Task: estimate the r2SCAN+rVV10 result for Hg<sub>2</sub>OsCl<sub>8</sub> (No. 12).
Answer: magnetic moment per atom 0.00 μB/atom